Simulation summary

Ni2MnF6 (P42/mnm) by r²SCAN+U+rVV10 → total magnetic moment 0.00 μB per formula unit
PrB₂O₄Cl (P-1, #2) by r2SCAN (remark: 4f moments left out) → total spin moment 0.00 μB/formula unit